GGA-PBEsol gives a (112̄0)-oriented surface of AgSnBi [R3̄m, no. 166] (6.7 Å thick film) (remark: doubtful) an electronic density of states near the Fermi level (within about 0.2 eV) of 0.440 states/eV per atom.